UTe2Cl2 (C2/m) by r2SCAN+rVV10 → d<sub>interlayer</sub> (bulk) 6.64 Å, shortest interlayer contact 3.34 Å